DFT results

Task: estimate the r2SCAN result for Sr7CaPt2O12 (space group R32, rhombohedral).
Answer: NLO coefficient d_powder 0.32 pm/V, max. d_SHG (all polarizations parallel) 0.46 pm/V and Miller coefficient 0.009 pm/V

Q: What does r2SCAN+rVV10 give for a Fe(110)/NiGe(210) stack?
A: The ideal work of separation (W_sep) is 2.96 J m-2, the work of adhesion Wad (at most 2γ_metal) is 2.96 J m-2, the equilibrium contact angle is 88 deg and the separation between the metal and substrate slabs is 1.03 Å.

Task: estimate the r2SCAN result for ZrIr5 (space group Cmmm, orthorhombic).
Answer: cell volume per atom 15 A^3/atom

Task: estimate the GW (G0W0 from r2SCAN) result for M'-yttrium tantalate.
Answer: strong-absorption edge at α = 10 × 10⁴ cm⁻¹ 6.601 eV, reflectivity at 589 nm 11.59 %, n(589 nm) 2.032, k (589 nm) 0.000, n(193 nm) 2.718 and k (193 nm) 0.035

Q: What does r2SCAN give for the (100) facet of PdAg5 (space group Cmmm, orthorhombic) (8.1 Å thick)?
A: The average distance from each atom to its closest neighbor is 2.810 Å, the vertical distance between the film's topmost and bottommost nuclei is 6.138 Å and the minimum distance between any two atoms is 2.772 Å.

Q: What does r2SCAN+rVV10 give for Ga2TeSeS (space group Cc, monoclinic) (absolute temperature 300 K)?
A: The lattice thermal conductivity κL is 2.6 W/(m·K), the isotopically pure κph is 2.7 W/(m·K), the lattice thermal conductivity κL for 100 nm grains is 1.6 W/(m·K), the lattice thermal diffusivity (D_lat) is 1.8 mm²/s, the CV per unit volume is 1.46 MJ/(m³ K) and the mode-heat-capacity-weighted average anharmonic linewidth as a percentage of frequency is 1.6.

Task: estimate the r2SCAN+rVV10 result for Nb2W2S5Se3 (space group P1, triclinic).
Answer: unit cell dimension a 3.301 Å, unit cell dimension b 5.721 Å and lattice parameter c 13.00 Å

Q: What does CHGNet 0.3.0 (machine-learned potential) give for Ba2AuIn3 (space group Cm, monoclinic) (biaxially strained by -1.5% in the (001) plane)?
A: The lowest zone-center optical phonon frequency (negative if imaginary) is 26.71 cm^-1.

Task: estimate the r2SCAN result for PdSn2 (space group I41/acd).
Answer: real part of the dielectric function at 633 nm -2.9 and dielectric loss factor ε″ at 633 nm wavelength 31

Task: estimate the r2SCAN result for the (0001) facet of LaPdSbO6 (space group P-31c, trigonal) (terminated by a half layer of La, with 3 O beneath, from the bulk band edges).
Answer: surface ionization energy 4.6 eV

Q: What does HSE06 give for the (11-20) surface of Ru2CoNi3 (space group P3m1) (3.9 Å film)?
A: The density of states within about 0.2 eV of the Fermi energy is 0.262 states/eV per atom, the spin polarisation near the Fermi level is 15.11 % and the largest local magnetic moment (spin contribution) is 2.228 Bohr magnetons.

Task: estimate the r2SCAN+U+rVV10 result for Ba2S3 (space group I41md, tetragonal).
Answer: cell volume per atom 28 A^3/atom